Simulation summary

With HSE06, we obtain for a C substitutional on O in a-O0.4545Si0.3636N0.1818 (⟨…⟩ over sites) (remark: this method missed its lab check in oxides; a learned potential made the glass; HSE06 spreads holes too much in silica) a vertical level position in the gap measured from E_V, charge change -1 to 0 of 1.76 eV, a vertical CTL (-1 → 0) depth from the CBM of 3.77 eV, a vertical level position in the gap measured from E_V, charge change -2 to -1 of 2.87 eV and a vertical CTL (-2 → -1) depth from the CBM of 2.59 eV.
With HSE06, we obtain for a Mn substitutional on In in a-O0.6In0.4 (⟨…⟩ over sites) (remark: this method missed its lab check; a learned potential made the glass; only 2 of 6 sites gave a value) a vertical level position in the gap measured from E_V, charge change +1 to +2 of -0.38 eV and a vertical CTL (+1 → +2) depth from the CBM of 2.43 eV.
Calculations on an Ag interstitial defect in a-O0.6667Zr0.3333 (⟨…⟩ over sites) with HSE06 (remark: this method missed its lab check; a learned potential made the glass) yield a vertical level position in the gap measured from E_V, charge change +2 to +1 of 2.26 eV, a vertical CTL (+2 → +1) depth from the CBM of 2.95 eV, a vertical level position in the gap measured from E_V, charge change 0 to +1 of 2.93 eV and a vertical CTL (0 → +1) depth from the CBM of 2.25 eV.
With HSE06, we obtain for a Se substitutional on O in a-O0.6667Si0.3333 (⟨…⟩ over sites) (remark: this method missed its lab check; a learned potential made the glass; HSE06 spreads holes too much in silica; only 2 of 6 sites gave a value) a vertical level position in the gap measured from E_V, charge change +1 to +2 of -0.60 eV and a vertical CTL (+1 → +2) depth from the CBM of 8.12 eV.
With HSE06, we obtain for a C substitutional on O in a-O0.625Al0.25Hf0.125 (⟨…⟩ over sites) (remark: this method missed its lab check; a learned potential made the glass) a vertical level position in the gap measured from E_V, charge change -2 to -1 of 2.47 eV and a vertical CTL (-2 → -1) depth from the CBM of 3.26 eV.
Calculations on a Ce substitutional on Si in a-O0.6667Hf0.1667Si0.1667 (⟨…⟩ over sites) with HSE06 (remark: this method missed its lab check; a learned potential made the glass; only 1 of 6 sites gave a value) yield a vertical level position in the gap measured from E_V, charge change 0 to +1 of -0.35 eV and a vertical CTL (0 → +1) depth from the CBM of 6.20 eV.